Simulation summary

r2SCAN+rVV10 predicts that orthorhombic CrTe5 (Cmcm) has a volume of the unit cell of 759.9 Å³, a number of atoms in the cell of 24 and a volume per atom of 31.66 Å³.

DFT-HSE06 predicts that orthorhombic KInP2 (P212121) has a cell volume V of 455.5 Å³ and a number of formula units Z of 4.

DFT-r2SCAN gives monoclinic ordered K0.5Na0.375Li0.125Si (P21/c) a unit cell volume of 886.4 Å³ and a number of atoms in the cell of 32.

DFT-r2SCAN predicts that KNdSe2 (R-3m) has a volume of the conventional unit cell (hexagonal axes, 12 atoms) of 371.4 Å³.

MACE-MPA-0 (machine-learned potential) predicts that orthorhombic CrRu6Pd2 (Immm) has a volume of the conventional unit cell (18 atoms) of 254.0 Å³ and a volume per atom of 14.11 Å³.

PET-OMat-S (machine-learned potential) gives MgCuSn (F-43m) a cell volume V of 242.3 Å³, a number of formula units Z of 4 and a volume per atom of 20.19 Å³.

DFT-r2SCAN gives tetragonal ZrIn3 (I4/mmm) a unit-cell volume (Z = 2) of 179.1 Å³ and a volume per atom of 22.39 Å³.

DFT-r2SCAN gives tetragonal PbLaSe (P4/nmm) a volume of the unit cell of 178.8 Å³, a number of atoms in the cell of 6 and a volume per atom of 29.80 Å³.

r2SCAN+U+rVV10 predicts that monoclinic Fe6O7 (C2) has a volume of the unit cell (Z = 2) of 283.7 Å³.

PET-MAD-S 1.6 (machine-learned potential) predicts that trigonal Ga2Al2PBi3 (P3m1) has a unit cell volume of 231.5 Å³, a number of formula units Z of 1 and a volume per atom of 28.94 Å³.

DFT-PBEsol predicts that trigonal Sn3GeSi2 (P3m1) has a volume of the conventional unit cell (6 atoms) of 164.5 Å³.

r2SCAN+U predicts that trigonal Mo2Si2O7 (P-31m) has a volume of the conventional unit cell (Z = 1) of 146.4 Å³.

DFT-HSE06 gives cotunnite-type SrH2 (Pnma) a unit cell volume (Z = 4) of 177.8 Å³ and a volume per atom of 14.82 Å³.

DFT-PBEsol predicts that orthorhombic Ba4BiI5 (Immm) has a cell volume V (20 atoms) of 941.3 Å³.

DFT-r2SCAN predicts that cubic Pd7Al (Fm-3m) has a unit cell volume of 470.7 Å³ and a number of formula units Z of 4.

MACE-MPA-0+D3(BJ) (machine-learned potential) gives monoclinic Mg2LaTaO6 (P21/c) a volume of the conventional unit cell of 248.0 Å³ and a number of formula units Z of 2.

DFT-r2SCAN predicts that orthorhombic BaPbHf2O6 (Pmm2) has a unit cell volume (10 atoms) of 143.1 Å³.

GFN1-xTB (tight binding) gives rhombohedral Ga5PAs4 (R-3m) a conventional cell volume (hexagonal axes) of 580.9 Å³ and a number of formula units Z of 3.

r2SCAN+rVV10 predicts that triclinic Na2PdBr5 (P-1) has a cell volume V of 445.4 Å³ and a number of atoms in the cell of 16.

rev-vdW-DF2 predicts that V5S4Se6 (P3m1) has a conventional cell volume of 276.4 Å³ and a number of formula units Z of 1.

PET-OMat-S (machine-learned potential) predicts that MgIrSb2 (R3m) has a cell volume V (hexagonal axes) of 356.9 Å³ and a number of formula units Z of 3.

PBE+U predicts that orthorhombic NaFe2OF5 (Imm2) has a cell volume V (Z = 2) of 238.7 Å³.

DFT-PBE gives beta-Ga2O3 a cell volume (20 atoms) of 221.9 Å³.

DFT-PBEsol predicts that tetragonal AgCu3 (P4/mmm) has a unit cell volume (4 atoms) of 50.86 Å³ and a volume per atom of 12.71 Å³.

DFT-r2SCAN predicts that trigonal ReAu11Bi6Sb12Te6 (P-3) has a unit cell volume (36 atoms) of 951.5 Å³.

DFT-PBEsol predicts that cubic Hf10Ta6C15 (Im-3m) has a volume of the unit cell of 745.9 Å³, a number of formula units Z of 2 and a volume per atom of 12.03 Å³.

DFT-r2SCAN predicts that tetragonal CuCd2AlSe4 (I-4) has a volume of the conventional unit cell of 399.9 Å³ and a number of atoms in the cell of 16.

DFT-r2SCAN gives orthorhombic CaAl2ThO6 (Pmma) a volume of the unit cell (20 atoms) of 209.6 Å³ and a volume per atom of 10.48 Å³.

DFT-r2SCAN predicts that cubic Ir7Cu (Fm-3m) has a cell volume V (Z = 4) of 447.3 Å³.

PET-MAD-S 1.6 (machine-learned potential) predicts that rhombohedral CaLaNS (R3m) has a unit cell volume (hexagonal axes) of 246.5 Å³, a number of formula units Z of 3 and a volume per atom of 20.54 Å³.

r2SCAN+rVV10 predicts that triclinic BiCuW2O8 (P-1) has a unit-cell volume of 156.7 Å³ and a number of atoms in the cell of 12.

DFT (LDA) predicts that rhombohedral MgGe2 (R-3m) has a cell volume (hexagonal axes, 9 atoms) of 180.2 Å³ and a volume per atom of 20.02 Å³.